Calculated properties

compound, space group, method, remark, result
cerium phosphate (CePO4), "I41/a, no. 88", r2SCAN+U, the magnetic order is undecided, largest atomic moment 0.96 μB; magnetisation 0.16 T; lead of parallel spins over the best other order 0.0 meV per magnetic atom
EuRhAs, "Pnma, no. 62", DFT-r2SCAN, -, largest atomic moment 6.68 μB; magnetisation 0.00 T; size of the spin polarisation at Fermi level 0.0 %; lead of parallel spins over the best other order -8 meV per magnetic atom
Ba2CoSi2O7, P-421m, DFT-PBEsol, the magnetic order is undecided, largest atomic moment 2.35 μB; magnetisation 0.00 T; lead of parallel spins over the best other order -12 meV per magnetic atom
KBiFe2O5, "R3, no. 146", r2SCAN+U, -, largest atomic moment 4.01 μB; magnetisation 0.00 T; lead of parallel spins over the best other order -155 meV per magnetic atom